compound  space group  theory  result
CdHgSTe  P3m1  DFT-LDA  unit cell volume (4 atoms) 114.8 Å³
Ga₄BNP₄  Cm  r2SCAN meta-GGA  unit cell volume 328.8 Å³; number of atoms in the cell 20
2H-SnS2  P-3m1  DFT-LDA  unit cell volume 65.18 Å³; number of formula units Z 1
Ga₄TeSe₃  P3m1  PET-OMat-S+D3(BJ) (machine-learned potential)  unit cell volume (8 atoms) 206.3 Å³